DFT results

ZnCd₃SeTe₃ (R3m)
functional: SevenNet-0 (machine-learned potential)
unit cell volume (hexagonal axes): 793.2 Å³
number of formula units Z: 3

C54 titanium disilicide
functional: DFT (PBE)
unit cell volume (24 atoms): 340.1 Å³

Sr₂TeBr₂ (P-3m1)
functional: HSE06 hybrid DFT
unit cell volume (5 atoms): 191.7 Å³

Zr₄Ge₃Sn (P3m1)
functional: DFT (PBEsol)
unit cell volume: 170.6 Å³
number of formula units Z: 1
volume per atom: 21.33 Å³

Sb₄Te₃Se₃ (Cm)
functional: DFT-LDA
unit cell volume: 565.3 Å³
number of formula units Z: 2

TaNb₂C₃ (Immm)
functional: PET-OMAD-S (machine-learned potential)
unit cell volume (12 atoms): 132.1 Å³

In₅NP₂As₂ (R3m)
functional: DFT-LDA
unit cell volume (hexagonal axes): 717.1 Å³
number of atoms in the cell: 30

GaSiP (R3m)
functional: PET-OMat-S (machine-learned potential)
unit cell volume (hexagonal axes, 18 atoms): 373.1 Å³

C₁₂H₁₄Ru (P2₁2₁2₁)
functional: PET-OMAD-S+D3(BJ) (machine-learned potential)
unit cell volume: 850.8 Å³
number of atoms in the cell: 108

La₃Te₄ (I-43d)
functional: RPBE
unit cell volume (28 atoms): 939.7 Å³

Li₄BaAl (Cmcm)
functional: r2SCAN meta-GGA
unit cell volume: 648.7 Å³
number of atoms in the cell: 24

LaYO₂ (R-3m)
functional: DFT-LDA
unit cell volume (hexagonal axes): 240.1 Å³
number of atoms in the cell: 12
volume per atom: 20.01 Å³